Simulation summary

Ba2Hf3O8 (Cmmm); r2SCANh; total spin moment per formula unit 0.00 μB